Simulation summary

Compound & Symmetry & Functional & Electron mass (at 11° from a) [m_e] & Electron mass (at 13° from b) [m_e] & Electron mass (at 11° from the normal to the ab plane) [m_e] \\
\hline
C$_{13}$H$_{12}$O$_{2}$ & P$\bar{1}$, No. 2 & r2SCAN+rVV10 & 1.1 & 3.3 & 7.3 \\